First-principles data

CsICl2 (space group Pa-3) by r²SCAN → density 3.39 g/cm³, cohesive energy 2.45 eV/atom; vs observed: CsICl2 (R-3m): density 3.86 g/cm³
ScRh3B (space group Pm-3m) by r²SCAN → density 8.83 g/cm³, energy above competing phases -99 meV/atom, states at Fermi level 0.65 per eV per atom
GdPdSn (space group P-62m) by GGA-PBE → density 9.40 g/cm³, energy above competing phases -106 meV/atom, cohesive energy 4.45 eV/atom, states at Fermi level 0.35 per eV per atom
Ac2FePdO6 (space group C2/m) by r²SCAN → density 9.08 g/cm³, energy above competing phases 24 meV/atom, cohesive energy 5.74 eV/atom
Ba3W2O9 (space group R-3m) by r²SCAN → density 7.71 g/cm³, energy above competing phases -2 meV/atom, cohesive energy 6.32 eV/atom
K2PdI2Br4 (space group I4/mmm) by r²SCAN+rVV10 → density 4.30 g/cm³, energy above competing phases 33 meV/atom, cohesive energy 2.69 eV/atom
CsLaSnSe4 (space group P21) by r²SCAN+rVV10 → density 4.94 g/cm³, energy above competing phases -2 meV/atom, cohesive energy 4.18 eV/atom
Mn3AuN (space group Pm-3m) by r²SCAN → density 9.63 g/cm³, energy above competing phases -39 meV/atom, cohesive energy 4.08 eV/atom, states at Fermi level 0.27 per eV per atom
KSbSe3 (space group P-1) by optB86b-vdW → density 4.36 g/cm³, energy above competing phases 30 meV/atom
rutile-type ruthenium dioxide, NSP calculation by r²SCAN → density 7.09 g/cm³, cohesive energy 5.18 eV/atom, states at Fermi level 0.488 per eV per atom; vs observed: RuO2 (P42/mnm): cohesive energy 5.02 eV per atom (heats of formation); RuO2 (tetragonal, P42/mnm): density 6970 kg/m³ (298 K)
MgAu6Sb (space group P4/mmm) by r²SCAN+rVV10 → density 15.29 g/cm³, cohesive energy 3.59 eV/atom, states at Fermi level 0.257 per eV per atom
PdPtCl6 (space group C2/c), NSP calculation by r²SCAN+rVV10 → density 4.69 g/cm³, cohesive energy 2.98 eV/atom
MnTiF5 (space group P-1) by r²SCAN → density 3.66 g/cm³, energy above competing phases 32 meV/atom, cohesive energy 5.05 eV/atom
Hf6RuTe2 (space group P-62m) by GGA-PBE → density 12.42 g/cm³, cohesive energy 6.01 eV/atom, states at Fermi level 0.56 per eV per atom
LiYbSb (space group Pnma) by r²SCAN+rVV10 → density 7.20 g/cm³, energy above competing phases -66 meV/atom, cohesive energy 3.28 eV/atom, states at Fermi level 0.30 per eV per atom
Na3Ag3Sb2 (space group R-3m) by GGA-PBE → density 4.99 g/cm³, energy above competing phases 2 meV/atom, cohesive energy 2.30 eV/atom
LuRhO3 perovskite by r²SCAN+rVV10 → density 9.89 g/cm³, energy above competing phases -43 meV/atom, cohesive energy 6.26 eV/atom
rutile-type beryllium fluoride (space group P42/mnm) by r²SCAN → density 3.46 g/cm³, cohesive energy 5.09 eV/atom; vs observed: BeF2 (amorphous): density 1.986 g/cm³ (298 K); BeF2 (phase not stated): cohesive energy 5.13 eV per atom (heats of formation)
CaPdH (space group P213) by GGA-PBEsol → density 5.53 g/cm³, states at Fermi level 0.15 per eV per atom
CsTcP (space group P4/nmm) by r²SCAN → density 5.38 g/cm³, energy above competing phases 30 meV/atom, cohesive energy 3.90 eV/atom, states at Fermi level 0.69 per eV per atom
BiMg2AlS5 (space group P3m1) by r²SCAN → density 3.80 g/cm³, energy above competing phases 45 meV/atom, cohesive energy 3.85 eV/atom
RbMnBr4 (space group R-3) by GGA-PBE → density 3.61 g/cm³, energy above competing phases 24 meV/atom, cohesive energy 2.75 eV/atom
MnZrO3 (space group R3c) by r²SCAN+U → density 5.28 g/cm³, energy above competing phases 28 meV/atom
NiAs-type TiTe (space group P63/mmc) by r²SCAN+rVV10 → density 6.92 g/cm³, cohesive energy 4.42 eV/atom